- AgAu6GeSr2 (C2/m): r2SCAN avg. Bader vol. (Sr) 20.1 Å^3, avg. Bader vol. (Ag) 21.1 Å^3, avg. Bader vol. (Au) 26.2 Å^3, avg. Bader vol. (Ge) 18.1 Å^3
- C12H8CdN2O4S (P-421m): r2SCAN+rVV10 avg. Bader vol. (N) 13.5 Å^3, avg. Bader vol. (H) 6.0 Å^3, avg. Bader vol. (Cd) 14.7 Å^3, avg. Bader vol. (C) 11.4 Å^3, avg. Bader vol. (O) 15.8 Å^3, avg. Bader vol. (S) 3.5 Å^3
- RhTe (P21/c): r2SCAN avg. Bader vol. (Rh) 17.8 Å^3, avg. Bader vol. (Te) 23.1 Å^3
- CaSF (Cmce): r2SCAN avg. Bader vol. (Ca) 12.3 Å^3, avg. Bader vol. (S) 24.5 Å^3, avg. Bader vol. (F) 14.8 Å^3
- Li2Mn3SbO8 (P-1): r2SCAN+U avg. Bader vol. (Li) 3.4 Å^3, avg. Bader vol. (Mn) 8.1 Å^3, avg. Bader vol. (Sb) 8.9 Å^3, avg. Bader vol. (O) 14.3 Å^3
- C7H3Br2NO (P-1): r2SCAN+rVV10 avg. Bader vol. (C) 9.6 Å^3, avg. Bader vol. (H) 4.5 Å^3, avg. Bader vol. (O) 16.0 Å^3, avg. Bader vol. (N) 21.1 Å^3, avg. Bader vol. (Br) 34.7 Å^3
- MnSe7Y4 (Cm): r2SCAN+rVV10 avg. Bader vol. (Y) 15.2 Å^3, avg. Bader vol. (Mn) 12.6 Å^3, avg. Bader vol. (Se) 32.0 Å^3
- InO12P3Ti2 (R-3c): r2SCAN+U avg. Bader vol. (In) 27.6 Å^3, avg. Bader vol. (Ti) 6.8 Å^3, avg. Bader vol. (P) 2.7 Å^3, avg. Bader vol. (O) 15.5 Å^3
- C4H10N2O (P21/c): r2SCAN+rVV10 avg. Bader vol. (C) 7.3 Å^3, avg. Bader vol. (H) 5.3 Å^3, avg. Bader vol. (O) 15.8 Å^3, avg. Bader vol. (N) 15.2 Å^3
- STe2Y2 (Ibam): r2SCAN+rVV10 avg. Bader vol. (Y) 16.0 Å^3, avg. Bader vol. (Te) 43.1 Å^3, avg. Bader vol. (S) 28.0 Å^3
- BInPt3 (R-3m): r2SCAN avg. Bader vol. (Pt) 19.2 Å^3, avg. Bader vol. (In) 16.4 Å^3, avg. Bader vol. (B) 6.2 Å^3
- Ba2In3Pd (Cm): r2SCAN avg. Bader vol. (Ba) 29.9 Å^3, avg. Bader vol. (Pd) 29.3 Å^3, avg. Bader vol. (In) 32.3 Å^3
- Ca2Ge3Pt (Fmmm): r2SCAN avg. Bader vol. (Ca) 14.2 Å^3, avg. Bader vol. (Pt) 29.8 Å^3, avg. Bader vol. (Ge) 24.7 Å^3
- HfIn (P2/m): r2SCAN avg. Bader vol. (Hf) 18.8 Å^3, avg. Bader vol. (In) 24.1 Å^3
- Mn3ScSi2 (P6/mmm): r2SCAN avg. Bader vol. (Sc) 11.7 Å^3, avg. Bader vol. (Mn) 14.2 Å^3, avg. Bader vol. (Si) 17.0 Å^3
- Au3NiY4 (Pmm2): r2SCAN avg. Bader vol. (Y) 16.3 Å^3, avg. Bader vol. (Ni) 25.0 Å^3, avg. Bader vol. (Au) 31.1 Å^3